Compound; Symmetry; Case; Theory; Remark; Result
ordered NbAs₀.₂₅P₀.₇₅; Pc, #7; neutral arsenic vacancy, 32-atom supercell; r²SCAN; doubtful; computed gap between filled and empty levels 0.000 eV
GaTi₂V₂S₈; Imm2, #44; -; r²SCAN; -; states at the Fermi level 0.053 per eV per atom
NaLaCdBr6; P-31c; -; r2SCAN+rVV10 shifted to the HSE06 gap; -; "refractive index at 589 nm (across c) 1.93; refractive index at 589 nm (along c) 1.90"
V3Se4; C2/m; (010) surface, 5.0 Å film; HSE06; not the ground state; magnetic moment 0.33 μB per atom
Sc₂Se₂S; C2/m, #12; conduction electrons; HSE06 + spin-orbit coupling; -; "Seebeck coefficient at 300 K (doping 1e+18 per cm³) -511 μV/K; Seebeck coefficient at 300 K (doping 1e+19 per cm³) -316 μV/K; Seebeck coefficient at 300 K (doping 1e+20 per cm³) -138 μV/K; Seebeck coefficient at 300 K (doping 1e+21 per cm³) -32 μV/K"
SrMgAu₂Si₂; P3̄m1, #164; lattice fixed to that of SrMgCu₂Si₂; GGA-PBEsol; -; lowest optical phonon at the zone centre (negative if imaginary) 74.14 cm⁻¹
Hf5S3Se5Te2; P3m1; -; vdW-DF-C09; doubtful: it includes the strain energy of another functional's geometry; formation energy -1.42 eV per atom
Mn3Ge; Pm-3m; -3% uniaxial strain along [001]; WC; -; "orbital moment of the most magnetic element 0.027 μB; energy relative to the unstrained cell 1.943 meV/atom; uniaxial stress, positive in tension -1.765 GPa"
CSi4; I-4m2; -; HSE06; -; lowest optical phonon at the zone centre (negative if imaginary) 114.5 cm⁻¹
Cs₄PbO₄; P2₁/c, #14; -; r2SCAN+rVV10; -; bulk modulus 27 GPa
VPt₉Sn₂; P4/mmm, #123; -; r²SCAN; -; magnetic moment 0.11 μB per atom
Li₇TaO₆; R3, #146; -1.2% [0001] uniaxial strain; G0W0+BSE; -; "binding energy of the lowest direct exciton 1.896 eV; energy of the lowest bright exciton 5.287 eV; refractive index at 589 nm with excitons 1.901"
Ti₂Rh; I4/mmm, #139; -; r²SCAN; -; volume 15.2 Å³ per atom
tetragonal TaTe₄(100)/monoclinic SrSiO₃(101̄); -; -; r2SCAN+rVV10 with HSE06 band edges; this method failed a lab check: a barrier's change between two metals on one substrate; "electron barrier 2.38 eV; hole barrier 4.08 eV"
monoclinic HfO2; P21/c; S on O's site next to Ta on Hf's site; r²SCAN; a level of S_O–Ta_Hf may be missing; "transition level above valence band (+3/+1) 0.95 eV; transition level above valence band (+1/0) 3.63 eV; transition level above valence band (0/-1) 4.08 eV"
C6H14ClNO6; P21; -; r2SCAN+rVV10; -; "energy above hull 428 meV/atom; cohesive energy 4.02 eV/atom; density 1.59 g/cm³"